We ran DFT-HSE06 on TlPbMnCl5 (C2/c, No. 15) and found that its calculated band gap is 4.6 eV.

When ZnSiTeO6 (P-31c) (at 600 K) is calculated with DFT-r2SCAN, the phonon thermal conductivity is 3.9 W/m-K, the lattice thermal conductivity κ_pure of isotopically pure material is 3.9 W/m-K, the lattice thermal conductivity of a polycrystal with 100 nm grains is 3.2 W/m-K, the thermal diffusivity α (lattice only) is 1.1 mm²/s, the constant-volume volumetric heat capacity ρc_v is 3.61 MJ/(m³ K) and the heat-capacity-weighted phonon–phonon linewidth in per cent of frequency is 2.9.

We ran DFT-HSE06 on a random alloy of Y2MoTiO7 (I41/a) and found that its calculated band gap is 1.4 eV.

When TiFeIrAl (F-43m, No. 216) (at T = 300 K) is calculated with DFT-r2SCAN, the force from third-order IFCs as % of that from second-order IFCs at classical thermal displacements is 9, the four-phonon scattering as a percentage of all scattering of heat-carrying phonons is 2 and the percentage contribution of tunneling to thermal conductivity is 0.00.

We ran r²SCAN+rVV10 shifted to the HSE06 gap on BaCaTe2 (Pmmn, No. 59) and found that its refractive index n along [100] at λ = 589 nm is 2.59, its refractive index along the b axis at 589 nm is 2.58 and its refractive index for 589 nm light polarised parallel to the c-axis is 2.62.

When conduction electrons in Ba3Si2P4 (C2/c, No. 15) is calculated with r²SCAN + spin-orbit coupling (remark: The undoped crystal's own electrons and holes change the coefficient by 10 μV/K or more up to 10¹⁸ per cm³ at 900 K, and the second set's often at heavier doping and lower temperature too. Those values hang on the gap, and on giving electrons and holes the same relaxation time. r2SCAN usually makes a gap too narrow. HSE06 gives these bands a gap of 1.24 eV), the peak thermoelectric power factor per relaxation time at 300 K is 8.1 ×10¹⁰ W/(m K² s), the peak thermoelectric power factor per relaxation time at 600 K is 23 ×10¹⁰ W/(m K² s) and the peak thermoelectric power factor per relaxation time at 900 K is 36 ×10¹⁰ W/(m K² s).

When LaCuAsP (I4/mmm, No. 139) is calculated with DFT-r2SCAN, the Cu quadrupolar coupling constant CQ (absolute value) is 3.77 MHz, the highest-frequency Cu NQR line is 1.88 MHz, the Vzz(As) is -32.2 ×10²¹ V/m², the (Vxx − Vyy)/Vzz at the As site is 0.23, the As quadrupolar coupling constant CQ (absolute value) is 242 MHz and the highest-frequency As NQR line is 122 MHz.

We ran r²SCAN+rVV10 on Tl2Pb2Se3 (C2/m, No. 12) and found that its Vzz(Tl) is -8.25 ×10²¹ V/m², its (Vxx − Vyy)/Vzz at the Tl site is 0.16, its Vzz(Pb) is -22.4 ×10²¹ V/m² and its (Vxx − Vyy)/Vzz at the Pb site is 0.01.